1. barium tin phosphide (Ba3SnP3) in P21/c, silicon substitutional on phosphorus, Wyckoff 4e, x = 0.34, y = 0.03, z = 0.08: HSE (remark: further charges may be stable) acceptor level (0/-) above Ev 0.45 eV, acceptor level (0/-) below Ec 0.92 eV
2. 3R-AgInO2, indium interstitial: r²SCAN with HSE06 band edges (remark: further charges may be stable) zero-phonon transition energy for electron capture by the q = +2 defect 1.11 eV, relaxation energy for electron capture in charge state +2 0.23 eV, mean phonon energy of the q → q − 1 electron-capture transition with q = +2 42 meV, lower-bound estimate of the Huang–Rhys parameter S for electron trapping in charge state +2 5.5, classical electron capture barrier ΔEb (initial charge +2) 0.84 eV, free-to-bound emission peak (radiative electron capture, initial q = +2) 0.88 eV
3. film of crystalline Rh3Cr on a-HfO2, with 7 interfacial O atoms per nm²: r²SCAN (remark: a learned potential made the glass; this method failed its lab check) effective work function 5.386 eV
4. CaGa2SiN4 in I-42m, P = 6 GPa: r²SCAN static k value 11.1